First-principles data

Task: estimate the DFT-r2SCAN result for tetragonal Sc2NiPt3Si4 (P-4m2).
Answer: plasma frequency 3.60 eV, rms Fermi velocity 4.06 ×10⁵ m/s, resistivity times mean free path 18.0 ×10⁻¹⁶ Ω m², lowest plasma frequency 3.29 eV, highest plasma frequency 4.15 eV and resistivity times mean free path along best axis 14.4 ×10⁻¹⁶ Ω m²

Task: estimate the DFT-r2SCAN result for cubic ZrWFe4 (F-43m).
Answer: plasma frequency 3.62 eV, rms Fermi velocity 2.73 ×10⁵ m/s, resistivity times mean free path 11.0 ×10⁻¹⁶ Ω m² and spin polarisation of current 5 %

Q: What does DFT-r2SCAN give for hexagonal LaCo3SiB (P6/mmm)?
A: The plasma frequency is 2.21 eV, the rms Fermi velocity is 2.69 ×10⁵ m/s, the resistivity times mean free path is 30.8 ×10⁻¹⁶ Ω m², the lowest plasma frequency is 2.09 eV, the highest plasma frequency is 2.26 eV and the resistivity times mean free path along best axis is 29.5 ×10⁻¹⁶ Ω m².

Task: estimate the DFT-r2SCAN result for orthorhombic ScPd2Au (Pmmn).
Answer: plasma frequency 4.59 eV, rms Fermi velocity 5.86 ×10⁵ m/s, resistivity times mean free path 14.4 ×10⁻¹⁶ Ω m², lowest plasma frequency 4.06 eV, highest plasma frequency 5.48 eV and resistivity times mean free path along best axis 10.7 ×10⁻¹⁶ Ω m²

Task: estimate the DFT-r2SCAN result for tetragonal Ba3MgZn2 (P4/mmm).
Answer: plasma frequency 4.00 eV, rms Fermi velocity 5.56 ×10⁵ m/s, resistivity times mean free path 17.6 ×10⁻¹⁶ Ω m², lowest plasma frequency 3.86 eV, highest plasma frequency 4.07 eV and resistivity times mean free path along best axis 16.6 ×10⁻¹⁶ Ω m²

Task: estimate the DFT-r2SCAN result for hexagonal Nb2Co3Ga (P63/mmc).
Answer: plasma frequency 2.83 eV, rms Fermi velocity 2.45 ×10⁵ m/s, resistivity times mean free path 16.8 ×10⁻¹⁶ Ω m², lowest plasma frequency 2.35 eV, highest plasma frequency 3.60 eV and resistivity times mean free path along best axis 11.1 ×10⁻¹⁶ Ω m²

Task: estimate the r²SCAN+rVV10 result for rhombohedral Rb3MgPa3S8 (R-3m).
Answer: plasma frequency 0.81 eV, rms Fermi velocity 1.19 ×10⁵ m/s, resistivity times mean free path 95.3 ×10⁻¹⁶ Ω m², lowest plasma frequency 0.31 eV, highest plasma frequency 0.97 eV and resistivity times mean free path along best axis 66.9 ×10⁻¹⁶ Ω m²

Task: estimate the DFT-r2SCAN result for tetragonal Cu2ZnAl (P4/mmm).
Answer: plasma frequency 8.10 eV, rms Fermi velocity 12.7 ×10⁵ m/s, resistivity times mean free path 9.92 ×10⁻¹⁶ Ω m², lowest plasma frequency 8.04 eV, highest plasma frequency 8.23 eV and resistivity times mean free path along best axis 9.91 ×10⁻¹⁶ Ω m²

Task: estimate the r²SCAN+rVV10 result for tetragonal Ba4ZnBi4 (P42/nmc).
Answer: plasma frequency 2.11 eV, rms Fermi velocity 3.05 ×10⁵ m/s, resistivity times mean free path 35.7 ×10⁻¹⁶ Ω m², lowest plasma frequency 2.08 eV, highest plasma frequency 2.17 eV and resistivity times mean free path along best axis 34.0 ×10⁻¹⁶ Ω m²

Q: What does DFT-r2SCAN give for tetragonal Sr2Ag4SbAs3 (P-4m2)?
A: The plasma frequency is 4.26 eV, the rms Fermi velocity is 8.24 ×10⁵ m/s, the resistivity times mean free path is 23.7 ×10⁻¹⁶ Ω m², the lowest plasma frequency is 1.20 eV, the highest plasma frequency is 5.14 eV and the resistivity times mean free path along best axis is 16.5 ×10⁻¹⁶ Ω m².

Task: estimate the DFT-r2SCAN result for tetragonal Y2MgIr4Ge3 (P-4m2).
Answer: plasma frequency 3.95 eV, rms Fermi velocity 4.74 ×10⁵ m/s, resistivity times mean free path 15.7 ×10⁻¹⁶ Ω m², lowest plasma frequency 3.49 eV, highest plasma frequency 4.17 eV and resistivity times mean free path along best axis 14.2 ×10⁻¹⁶ Ω m²

Q: What does DFT-r2SCAN give for TiPdCuSn (F-43m)?
A: The plasma frequency is 4.20 eV, the rms Fermi velocity is 4.77 ×10⁵ m/s and the resistivity times mean free path is 13.5 ×10⁻¹⁶ Ω m².

Q: What does DFT-r2SCAN give for hexagonal Pt2ZrIn (P63/mmc)?
A: The plasma frequency is 4.45 eV, the rms Fermi velocity is 5.24 ×10⁵ m/s, the resistivity times mean free path is 13.8 ×10⁻¹⁶ Ω m², the lowest plasma frequency is 3.82 eV, the highest plasma frequency is 4.74 eV and the resistivity times mean free path along best axis is 12.7 ×10⁻¹⁶ Ω m².

Task: estimate the DFT-r2SCAN result for monoclinic Ti4AlSb (C2/m).
Answer: plasma frequency 2.92 eV, rms Fermi velocity 2.88 ×10⁵ m/s, resistivity times mean free path 19.3 ×10⁻¹⁶ Ω m², lowest plasma frequency 1.85 eV, highest plasma frequency 4.10 eV and resistivity times mean free path along best axis 11.1 ×10⁻¹⁶ Ω m²

Q: What does DFT-r2SCAN give for orthorhombic CaPdZn (Pnma)?
A: The plasma frequency is 4.80 eV, the rms Fermi velocity is 7.06 ×10⁵ m/s, the resistivity times mean free path is 15.7 ×10⁻¹⁶ Ω m², the lowest plasma frequency is 4.46 eV, the highest plasma frequency is 5.33 eV and the resistivity times mean free path along best axis is 12.5 ×10⁻¹⁶ Ω m².

Q: What does r²SCAN+rVV10 give for trigonal Li3Ba6I14 (P3)?
A: The plasma frequency is 0.76 eV, the rms Fermi velocity is 2.28 ×10⁵ m/s, the resistivity times mean free path is 218 ×10⁻¹⁶ Ω m², the lowest plasma frequency is 0.36 eV, the highest plasma frequency is 1.21 eV and the resistivity times mean free path along best axis is 90.9 ×10⁻¹⁶ Ω m².

Task: estimate the DFT-r2SCAN result for orthorhombic Mg5Cu6Zn (Immm).
Answer: plasma frequency 7.17 eV, rms Fermi velocity 10.5 ×10⁵ m/s, resistivity times mean free path 10.5 ×10⁻¹⁶ Ω m², lowest plasma frequency 6.46 eV, highest plasma frequency 7.51 eV and resistivity times mean free path along best axis 9.58 ×10⁻¹⁶ Ω m²

Q: What does DFT-r2SCAN give for B2 ZrPd?
A: The plasma frequency is 6.68 eV, the rms Fermi velocity is 5.43 ×10⁵ m/s and the resistivity times mean free path is 6.22 ×10⁻¹⁶ Ω m².

Q: What does DFT-r2SCAN give for cubic PdP3 (palladium triphosphide) (Im-3)?
A: The plasma frequency is 2.47 eV, the rms Fermi velocity is 2.81 ×10⁵ m/s and the resistivity times mean free path is 25.3 ×10⁻¹⁶ Ω m².

Task: estimate the DFT-r2SCAN result for trigonal BaMgZn2Ge2 (P-3m1).
Answer: plasma frequency 2.25 eV, rms Fermi velocity 5.25 ×10⁵ m/s, resistivity times mean free path 54.2 ×10⁻¹⁶ Ω m², lowest plasma frequency 1.73 eV, highest plasma frequency 2.48 eV and resistivity times mean free path along best axis 46.3 ×10⁻¹⁶ Ω m²

Q: What does DFT-r2SCAN give for hexagonal Sc3Zr3NiTe2 (P-62m)?
A: The plasma frequency is 2.89 eV, the rms Fermi velocity is 2.90 ×10⁵ m/s, the resistivity times mean free path is 18.2 ×10⁻¹⁶ Ω m², the lowest plasma frequency is 1.93 eV, the highest plasma frequency is 4.20 eV and the resistivity times mean free path along best axis is 8.77 ×10⁻¹⁶ Ω m².

Q: What does DFT-r2SCAN give for tetragonal SrCu2As2 (P4/nmm)?
A: The plasma frequency is 4.61 eV, the rms Fermi velocity is 6.73 ×10⁵ m/s, the resistivity times mean free path is 16.8 ×10⁻¹⁶ Ω m², the lowest plasma frequency is 2.36 eV, the highest plasma frequency is 5.39 eV and the resistivity times mean free path along best axis is 12.6 ×10⁻¹⁶ Ω m².

Task: estimate the DFT-r2SCAN result for orthorhombic Zn5Ga3 (Cmmm).
Answer: plasma frequency 11.27 eV, rms Fermi velocity 16.3 ×10⁵ m/s, resistivity times mean free path 6.48 ×10⁻¹⁶ Ω m², lowest plasma frequency 10.88 eV, highest plasma frequency 11.60 eV and resistivity times mean free path along best axis 6.09 ×10⁻¹⁶ Ω m²

Task: estimate the DFT-r2SCAN result for tetragonal Mg5Pt4In (P4/mmm).
Answer: plasma frequency 6.37 eV, rms Fermi velocity 11.0 ×10⁵ m/s, resistivity times mean free path 14.1 ×10⁻¹⁶ Ω m², lowest plasma frequency 6.18 eV, highest plasma frequency 6.46 eV and resistivity times mean free path along best axis 14.1 ×10⁻¹⁶ Ω m²